Simulation summary

C12H16N6Zn (Fddd) / r2SCAN+rVV10 / electron band mass: 5.50 mₑ